Calculated properties

At the r2SCAN with spin-orbit coupling level, CuGaTeSe (space group I212121) shows an overall share of the valence edge's spins on one axis in r2SCAN of 87 %, a spin splitting at the conduction edge in r2SCAN of 0.000 meV, a linear coefficient of the conduction edge's spin splitting in r2SCAN of 0.13 eV Å, a share of Rashba's pattern in the conduction edge's spins in r2SCAN of 0.00 %, a share of the conduction edge's spins on one axis in r2SCAN of 72 % and an overall share of the conduction edge's spins on one axis in r2SCAN of 72 %.